Computed values

- SnTi4S5Se5 (P3m1, trigonal): r2SCAN+rVV10 unit-cell volume 323.2 Å³, number of atoms in the cell 15, volume per atom 21.55 Å³
- TaNi3 (P63/mmc): PBEsol cell volume V (Z = 2) 95.04 Å³, volume per atom 11.88 Å³
- Hf16TmBa15O48 (Cm, monoclinic): r2SCAN0 conventional cell volume 2296 Å³, number of atoms in the cell 160
- NiMnO3 (R3c): HSE06 unit-cell volume (hexagonal axes) 277.8 Å³, number of atoms in the cell 30
- CoW5 (Cmmm, orthorhombic): HSE06 (remark: doubtful) unit cell volume (12 atoms) 182.9 Å³, volume per atom 15.24 Å³
- ZrZnGa2 (P4/mmm): SevenNet-l3i5 (machine-learned potential) conventional cell volume 68.01 Å³, number of atoms in the cell 4
- ZnCd4Se2S2Te (C2, monoclinic): r2SCAN unit cell volume 1091 Å³, number of formula units Z 4
- NbCr3Cu2S8 (R-3m, rhombohedral): HSE06 volume of the conventional unit cell (hexagonal axes) 745.2 Å³, number of formula units Z 3
- D03 CoFe3 (Fm-3m, cubic): PBE unit cell volume (Z = 4) 186.0 Å³, volume per atom 11.62 Å³
- NaHTe (P2_1/m, monoclinic): vdW-DF3-opt2 unit-cell volume (6 atoms) 140.7 Å³, volume per atom 23.46 Å³
- CdHgMg2S4 (Pmm2, orthorhombic): r2SCAN unit-cell volume 192.3 Å³, number of formula units Z 1
- SmKO2 (R-3m, rhombohedral): r2SCAN unit cell volume (hexagonal axes) 205.2 Å³, number of formula units Z 3